TlMnScTe3 [Cmcm] by r2SCAN+rVV10 shifted to the HSE06 gap => calculated absorption onset energy minus bandgap 0.25 eV, absorption threshold for vertical transitions at α = 10 μm⁻¹ 2.16 eV, coefficient of direct absorption for 589 nm light 7.2 per μm, photovoltaic efficiency limit of a 0.5 μm film from direct optical transitions 21.4 %